Simulation summary

ordered Hg0.2Cd0.8O [I4/m]; r2SCAN+rVV10; transmittance of daylight through a film 10 nm thick 67 %; plasmonic quality −ε1/ε2 at 633 nm 0.00; reflectance at 633 nm 24 %; contrast of the reflectance between polarisations at 633 nm 1 points
Ga4Bi3As [P-43m]; r2SCAN+rVV10; transmittance of daylight through a film 10 nm thick 33 %; plasmonic quality −ε1/ε2 at 532 nm 0.00; reflectance at 532 nm 40 %; contrast of the reflectance between polarisations at 532 nm 0 points